{"formula": "CsLiUBr6", "sg": "P-31c, no. 163", "xc": "r2SCAN+U", "CBM effective mass [m0]": 27.00}
{"formula": "Cs4CuAuAs2", "sg": "C2/m, no. 12", "xc": "r2SCAN+rVV10", "avg. Bader vol. (Cs) [Å3]": 36.8, "avg. Bader vol. (Cu) [Å3]": 23.1, "avg. Bader vol. (Au) [Å3]": 32.2, "avg. Bader vol. (As) [Å3]": 36.2}
{"formula": "HfTiZr2O2", "sg": "P1, no. 1", "case": "at a pressure of 1.5 GPa", "xc": "HSE03", "D(E) averaged from about 0.4 eV below to about 0.4 eV above E_F [states/eV per atom]": 0.270}
{"formula": "Ba2Zn5Sn", "sg": "Cmcm, no. 63", "xc": "DFT (r2SCAN)", "μ_0M [T]": 0.023, "spin polarization of the density of states at the Fermi level [%]": 6}
{"formula": "MgSeO4 (magnesium selenate)", "sg": "Pnma, no. 62", "case": "hole transport", "xc": "r2SCAN + SOC", "largest ratio of power factor to scattering time at 300 K [×10¹⁰ W/(m K² s)]": 13, "largest ratio of power factor to scattering time at 600 K [×10¹⁰ W/(m K² s)]": 20}
{"formula": "trigonal barium silicide", "xc": "r2SCAN + SOC", "remark": "The undoped crystal's own electrons and holes change the coefficient by 10 μV/K or more up to 10²¹ per cm³ at 300 K, up to 10²¹ at 600 K and up to 10²¹ at 900 K, and the second set's often at heavier doping and lower temperature too. Those values, of which some even have their sign reversed, hang on the overlap, and on giving electrons and holes the same relaxation time. r2SCAN can close a real gap. HSE06 gives these bands no gap", "undoped thermopower S at 300 K with relaxation time inversely proportional to the DOS [μV/K]": -5, "undoped thermopower S at 600 K with relaxation time inversely proportional to the DOS [μV/K]": -14, "undoped thermopower S at 900 K with relaxation time inversely proportional to the DOS [μV/K]": -22}
{"formula": "WNi2Ir2", "sg": "C2/m, no. 12", "xc": "DFT (r2SCAN)", "formation energy per atom [eV atom⁻¹]": -0.13}
{"formula": "La3Ag4Au2", "sg": "C2/m", "xc": "DFT (r2SCAN)", "elastic constant C46 [GPa]": 2.8}
{"formula": "Cd2Sn2Sb3P", "sg": "C2", "case": "(100) surface, ending in half a plane of Sb over Sn", "xc": "r2SCAN+rVV10", "shift of the outer Sb atoms toward the vacuum, relative to the slab midplane [angstrom]": 0.11}
{"formula": "Y6Ni2Ir", "sg": "Immm, no. 71", "xc": "DFT (r2SCAN)", "ε_2^inter(3 eV)": 12, "ε_2^inter(5 eV)": 6.0}
{"formula": "Pd5AuIn2", "sg": "I4/mmm, no. 139", "xc": "DFT (r2SCAN)", "remark": "metallic, and in good metals electrons carry most of the heat", "Wiedemann–Franz estimate of κ_e at T = 300 K [W m⁻¹ K⁻¹]": 81, "Pugh's ratio B/G": 3.05, "longitudinal sound velocity v_L [km/s]": 4.32, "shear sound velocity [km/s]": 2.06, "v_m [km/s]": 2.32, "characteristic Debye temperature Θ [K]": 272, "minimum lattice thermal conductivity [W m⁻¹ K⁻¹]": 0.73}
{"formula": "AgHf2S4", "sg": "Fd-3m, no. 227", "xc": "DFT (r2SCAN)", "formation energy per atom [eV atom⁻¹]": -1.45}